Computed values

r2SCAN with HSE06 band edges gives N on O's site in Pb2B2O5 (P1) (site 1a at 0.3 0.27 0.84) a transition level above valence band (+2/+1) of 0.49 eV, a transition level below conduction band (+2/+1) of 3.27 eV, a transition level above valence band (+1/0) of 1.16 eV, a transition level below conduction band (+1/0) of 2.60 eV, a transition level above valence band (0/-1) of 1.69 eV and a transition level below conduction band (0/-1) of 2.08 eV.
r²SCAN predicts that monoclinic SrCa3Cu2O6 (#8) has an electron density of states mass of 5.0 m_e, an effective density of conduction states at 300 K of 2.8e+20 per cm³, a distance to the next conduction band of its spin of 0.12 eV, a hole mass of 0.84 m_e, a hole density of states mass of 3.5 m_e and an effective density of valence states at 300 K of 1.6e+20 per cm³.
GW (G0W0@r2SCAN) gives Mg5CdZn2O8 (P4/mmm) (at 10 GPa) a calculated smallest direct gap of 5.319 eV.
r2SCAN with HSE06 band edges gives substitutional chlorine on the sulfur site (Cl_S) in zinc-blende beryllium sulphide a transition level above valence band (+1/0) of 3.99 eV and a transition level below conduction band (+1/0) of 0.10 eV.
r2SCAN+U predicts that orthorhombic NiScAlO4 (#74) has a bulk modulus of 201 GPa.
r2SCAN+rVV10 gives orthorhombic NaBa2O (#67) an elastic constant (C11) of 33.7 GPa, an elastic constant (C12) of 7.1 GPa, an elastic constant (C13) of 4.8 GPa, an elastic constant (C22) of 13.8 GPa, an elastic constant (C23) of 7.2 GPa and an elastic constant (C33) of 16.4 GPa.
optB88-vdW gives a neutral tin vacancy defect (Vac_Sn) in monoclinic SnGeSi2Se8 (#5) (48 atoms per supercell) a net spin moment of the cell of 2 μB and a largest spin moment on one atom of 0.374 μB.
HISS gives a (010)-oriented orthorhombic CaRuGa2 surface (#62) (10.2 Å thick layer) (remark: doubtful: it includes the strain energy of another functional's geometry) a surface energy of 1.2 J/m².
r²SCAN gives tetragonal Hf4In5Al (#83) a quadrupole coupling size (Al) of 14.4 MHz and a highest NQR line (Al) of 4.31 MHz.
r²SCAN gives Bi12GaO20 (I23) (remark: metallic, and in good metals electrons carry most of the heat) a bulk over shear modulus of 2.09, a longitudinal sound speed of 3.26 km/s, a transverse sound speed of 1.76 km/s, a mean sound speed of 1.96 km/s, a Debye temperature of 233 K and a minimum lattice thermal conductivity of 0.60 W/(m K).
r2SCAN+U+rVV10 predicts that AgCu2Br6 (C2/c) has a calculated band gap of 0.0 eV.
GGA-PBEsol gives ScMnGe (Pnma) an energy of formation of -0.6 eV per atom.
r2SCAN+U+rVV10 and HSE06 predicts that trigonal titanium dibromide (#164) has a strongest infrared line of 221 cm-1, a strongest infrared line's intensity of 226 km/mol, a total infrared intensity of 269 km/mol and a highest polar longitudinal frequency of 257 cm-1.
SevenNet-l3i5 (machine-learned potential) gives a (0001)-oriented rhombohedral MgPd6Ga8 surface (#148) (10.3 Å thick layer) a surface energy of 0.8 J/m².
PBEsol+D3(BJ) predicts that CsRbLi4BiSb (Pmm2) (at 8 GPa) has a volume of 22 Å³ per atom.
r²SCAN gives tetragonal Ru2MnAl (#123) a shear modulus of 132 GPa, a Young's modulus of 329 GPa, a Poisson ratio of 0.25, a density of 8.93 g/cm³, a hydrostatic bulk modulus of 217 GPa and a universal anisotropy index of 0.29.
r²SCAN gives Zr 3d core-level photoemission in K2NiF4-type Ba2ZrO4 (reference: zirconium, in space group 194) a binding energy from the valence band top of 179.12 eV, a binding energy shift of 0.32 eV, an initial state part of the shift of -1.91 eV and a screening part of the shift of 2.23 eV.
r²SCAN gives SrAgAs (P63/mmc) (at 300 K) a lattice thermal conductivity (a) of 2.7 W/(m K), a lattice thermal conductivity (b) of 2.7 W/(m K) and a lattice thermal conductivity (c) of 2.1 W/(m K).
r2SCAN with HSE06 band edges gives S vacancy in BaCu4S3 (Cmcm) (site 8f at 0 0.35 0.55, in the growth that favours it most) (remark: further charges may be stable; The perfect crystal gains by a distortion that a defect or a carrier set off in another calculation, so it is probably unstable at 0 K, and these numbers are for the undistorted form) a formation energy with Fermi level at valence band top (charge 0) of 1.72 eV.
r²SCAN gives hexagonal Ba3SrCa3 (#191) a nearest neighbours (Ca–Ca) of 3.83 Å, a nearest neighbours (Sr–Sr) of 3.83 Å and a nearest neighbours (Ba–Ba) of 3.86 Å.
r²SCAN predicts that orthorhombic RbK2LiH4 (#63) has a nearest neighbours (Li–H) of 1.86 Å, a nearest neighbours (K–H) of 2.67 Å and a nearest neighbours (Rb–H) of 3.03 Å.
r²SCAN gives rhombohedral SrSnZr2O6 (#146) (pressure: 4 GPa) a volume of 14 Å³ per atom.
r2SCAN shifted to the HSE06 gap predicts that Na2VOF5 (P1) has a refractive index at long wavelengths of 1.51, an electronic permittivity of 2.29, a refractive index at 589 nm of 1.54, a birefringence at long wavelengths of 0.169, a birefringence at 589 nm of 0.186 and a Abbe number of 31.
r2SCAN+rVV10 with HSE06 band edges predicts that the tetragonal SrMoO4(101)/antifluorite Li2O(111) heterointerface has a valence offset (film less substrate) of -1.55 eV and a conduction offset (film less substrate) of -3.04 eV.
r2SCAN+rVV10 predicts that orthorhombic dibasic lead sulfate (#63) has a density of 7.11 g/cm³. Experiment gives Pb3O2(SO4) (α, P21/m) a density of 7.7 g/cm³ (measured density).
r2SCAN+rVV10 predicts that cubic La3RuBr3 (#214) has a colour CIELAB (L*) of 64, a colour CIELAB (a*) of -6, a colour CIELAB (b*) of 5 and a colour CIELAB (C*) of 8.
r2SCAN+rVV10 gives chalcopyrite magnesium silicon phosphide (#122) a density of 2.30 g/cm³, an energy above competing phases of -77 meV/atom and a cohesive energy of 3.96 eV/atom. Experiment gives it a density of 2.29 g/cm³ (chalcopyrite, from lattice constants).
HSE gives triclinic Tb6OsI10 (#2) (remark: 4f moments left out) a sizes of the largest moments within atomic spheres (Os) of 0.11 μB.
SevenNet-0 (machine-learned potential) predicts that orthorhombic La2Al3Si (#25) has a lowest optical phonon at the zone centre (negative if imaginary) of 65.72 cm⁻¹.
r²SCAN predicts that B-tantalum(V) oxide has a strongest infrared line of 716 cm-1, a strongest infrared line's intensity of 1885 km/mol, a total infrared intensity of 12626 km/mol and a highest polar longitudinal frequency of 986 cm-1.
r2SCAN+rVV10 predicts that tetragonal SrSnF4 (#129) has a mean electron mass of 0.67 electron masses.
PET-OMAD-S+D3(BJ) (machine-learned potential) gives trigonal BeZn2Se2Te (#156) (biaxially strained by +2.25% in the (10-10) plane) a volume of 22 Å³ per atom.